First-principles data

With PBEsol, we obtain for ZnMg₄S₃Se₂ in Cm a volume of the unit cell of 463.3 Å³ and a number of formula units Z of 2.
With r2SCAN, we obtain for Ni₅Pu in P6/mmm a unit cell volume of 79.92 Å³ and a number of atoms in the cell of 6.
With r2SCAN+rVV10, we obtain for PbNa in R3̄m a cell volume (hexagonal axes, 12 atoms) of 331.3 Å³.
Calculations on Y3Mg3IrPt2 in P-62m with r2SCAN yield a volume of the unit cell of 189.4 Å³ and a number of atoms in the cell of 9.
Calculations on half-Heusler NiDySb with LDA yield a unit cell volume (12 atoms) of 239.4 Å³.
With PBE, we obtain for rock-salt InAs a volume of the conventional unit cell (8 atoms) of 189.9 Å³.
Calculations on zinc-blende InSb in F-43m with PBE yield a unit-cell volume of 288.7 Å³, a number of atoms in the cell of 8 and a volume per atom of 36.09 Å³.
Calculations on Al₂CoCu in Fm3̄m with r2SCAN yield a unit cell volume (Z = 4) of 193.7 Å³.
With r2SCAN, we obtain for CdAg₂GeS₄ in P4̄2m a volume of the conventional unit cell (8 atoms) of 184.4 Å³ and a volume per atom of 23.05 Å³.
With r2SCAN, we obtain for BeMgCaN₂ in C2/m a conventional cell volume of 249.6 Å³ and a number of atoms in the cell of 20.
Calculations on PtTiS₄ in P2/m with rev-vdW-DF2 yield a conventional cell volume of 113.4 Å³, a number of formula units Z of 1 and a volume per atom of 18.91 Å³.
With r2SCAN, we obtain for BaCs₂P₂O₆ in R3̄m a volume of the conventional unit cell (hexagonal axes, Z = 3) of 633.9 Å³ and a volume per atom of 19.21 Å³.